formula; space group; functional; remark; result
monoclinic VGa; P2_1/m, #11; optPBE-vdW; -; unit-cell volume (Z = 2) 56.90 Å³
hexagonal Mg9Cu2Al3Si7; P-6, #174; r²SCAN; -; unit-cell volume (Z = 1) 372.3 Å³
monoclinic Th5P6; C2/m, #12; r²SCAN; -; "unit-cell volume (22 atoms) 610.3 Å³; volume per atom 27.74 Å³"
ScSbSe3; P21/m; PET-OMat-S (machine-learned potential); -; "unit-cell volume 284.1 Å³; number of atoms in the cell 10; volume per atom 28.41 Å³"
rhombohedral Fr4ZnP2; R-3m, #166; PBEsol; -; unit-cell volume (hexagonal axes, Z = 3) 896.1 Å³
trigonal Ti2ZrS5Se; P3m1, #156; SCAN+rVV10; -; "unit-cell volume 189.3 Å³; number of atoms in the cell 9; volume per atom 21.03 Å³"
tetragonal CaHoTl2; P4/mmm, #123; r²SCAN; -; "unit-cell volume 109.4 Å³; number of formula units Z 1"
cubic MnRh2Ga; Fm-3m, #225; HSE06; -; unit-cell volume (Z = 4) 221.5 Å³
Fe3AlSiGe; P4/nmm; PET-OMat-S (machine-learned potential); -; "unit-cell volume (12 atoms) 136.2 Å³; volume per atom 11.35 Å³"
Mg2AsBr; R-3m; PBE; -; unit-cell volume (hexagonal axes, Z = 3) 280.1 Å³
SrAuZn2Sn; I4mm; r2SCAN+SOC; -; "unit-cell volume 225.5 Å³; number of formula units Z 2"
NiAl2O4; Imma; r2SCAN+U; -; "unit-cell volume 260.4 Å³; number of atoms in the cell 28; volume per atom 9.300 Å³"
hexagonal magnesium telluride (MgTe); P6_3/mmc, #194; LDA; -; unit-cell volume (4 atoms) 122.0 Å³
tetragonal MnIr5Zn2B2; P4/mbm, #127; r²SCAN; -; unit-cell volume (Z = 2) 253.2 Å³
RuSi2; Fm-3m; PBEsol; -; "unit-cell volume (12 atoms) 178.3 Å³; volume per atom 14.86 Å³"
monoclinic LaAlSeS; Pm, #6; r²SCAN; -; unit-cell volume (8 atoms) 186.7 Å³
tetragonal Co3Ga; I4/mmm, #139; HSE06; doubtful; "unit-cell volume 98.61 Å³; number of formula units Z 2; volume per atom 12.33 Å³"
tetragonal MgTiRhPt; P-42m, #111; PET-OMAD-S (machine-learned potential); -; "unit-cell volume (16 atoms) 237.7 Å³; volume per atom 14.86 Å³"
tetragonal YOCl; P4/nmm; r²SCAN; -; "unit-cell volume 101.6 Å³; number of formula units Z 2"
monoclinic Co4P3S; Pm, #6; r2SCAN+rVV10; -; "unit-cell volume 92.48 Å³; number of atoms in the cell 8; volume per atom 11.56 Å³"
rhombohedral ScAlN2; R-3m, #166; PET-MAD-S 1.6 (machine-learned potential); -; unit-cell volume (hexagonal axes, 12 atoms) 117.0 Å³
Ni6SbAs; Cmmm; PBEsol; -; "unit-cell volume 188.5 Å³; number of formula units Z 2"
HfCo3B2; P6/mmm; r²SCAN; -; unit-cell volume (Z = 1) 60.55 Å³
orthorhombic Mg2ZnS3; Cmc2_1, #36; HSE06; -; "unit-cell volume 522.2 Å³; number of atoms in the cell 24; volume per atom 21.76 Å³"